Calculated properties

Ba$_{2}$CdAs$_{2}$ in Ibam, no. 72, +4.5% shear strain between [001] and [010] / DFT (r2SCAN) / strain energy per atom 3.186 meV per atom / shear stress τ 0.689 GPa
CaIn$_{2}$O$_{4}$ (calcium indate) in Fd$\bar{3}$m, no. 227, -1.2% biaxial strain in the (001) plane / DFT (r2SCAN) / strain energy per atom 1.469 meV per atom / ⟨σ$_{∥}$⟩ (tension positive) -1.393 GPa